{"formula": "beta-RbCrCl₃", "case": "(110) facet, 12.0 Å thick film", "xc": "DFT-LDA", "remark": "not the ground state", "surface electron affinity [eV]": 3.37}